compound  space group  functional  DOS at the Fermi level [per eV per atom]
Ag2Ga5Zn  C2/m  r2SCAN  0.29